Crystal  Space group  Method  Result
Co3Au3Sn2  R3m  MACE-MPA-0 (machine-learned potential)  unit cell volume (hexagonal axes, 24 atoms) 422.2 Å³
RuFe3Ca2Si4  P1  r2SCAN  volume of the conventional unit cell 161.4 Å³; number of atoms in the cell 10
Nb2VS3Se3  P3m1  rev-vdW-DF2  cell volume (Z = 1) 176.5 Å³; volume per atom 19.61 Å³
Ta2Ru  P-3m1  MS0  conventional cell volume (6 atoms) 96.20 Å³
Zn2Ni9Mo  P4/mmm  r2SCAN  cell volume V (Z = 1) 134.2 Å³; volume per atom 11.18 Å³
iron digermanide  P4_2/mnm  TPSSh  unit cell volume (Z = 2) 95.05 Å³
Ba3SiS5  P-43m  r²SCAN+D3(BJ)  unit cell volume 279.5 Å³; number of atoms in the cell 9; volume per atom 31.05 Å³
iridium monoboride  P6_3/mmc  r2SCAN  volume of the conventional unit cell (Z = 2) 41.96 Å³